First-principles data

Crystal & Symmetry & Case & Functional & Remark & Highest zone-center phonon frequency [cm⁻¹] \\
\hline
SrMnC$_{2}$O$_{6}$ & R$\bar{3}$c & - & r²SCAN+U & without LO-TO splitting & 1431 \\
Zn$_{2}$Mg$_{3}$O$_{5}$ & I4/mmm & at 12 GPa & DFT-PBEsol & without LO-TO splitting & 649 \\